Computed values

Task: estimate the r²SCAN result for ordered BaCu3Ga0.5Al0.5 (#166).
Answer: distance to the convex hull 88 meV/atom, atomization energy per atom 3.49 eV per atom, total DOS at the Fermi energy 0.46 per eV per atom, unenhanced Sommerfeld coefficient γ 5.40 mJ/(mol K²) and calculated density 6.20 g/cc

Q: What does PBEsol+DMFT give for the (100) surface of YRhPO (#129) (7.8 Å thin film)?
A: The electronic specific heat coefficient is 2.260 mJ/(mol K²).